Simulation summary

Calculations on LiPdH₂ (space group I4₁/amd) with isotropic Eliashberg theory in PBEsol yield a superconducting temperature by isotropic Eliashberg theory of 0.8 K.
Calculations on Sn₃Se₄ (space group R3̄m) with isotropic Eliashberg theory in PBEsol yield a superconducting temperature by isotropic Eliashberg theory of 1.4 K.
Calculations on ZrNbC2 (space group P4/nmm) (spin-orbit: if heavy) with isotropic Eliashberg theory in r2SCAN yield a superconducting temperature by isotropic Eliashberg theory of 16.1 K.
Calculations on Y6C3Te2 (space group C2/m) with isotropic Eliashberg theory in PBEsol yield a superconducting temperature by isotropic Eliashberg theory of 0.0 K.